Computed values

Mn3Sn (space group P63/mmc) by optB88-vdW (remark: in its own antiferromagnetic order) → net moment 0.00 μB/formula unit